C6H12O2 (space group P-1)
functional: r²SCAN+D3(BJ)
remark: doubtful
electron effective mass: 4.19 m₀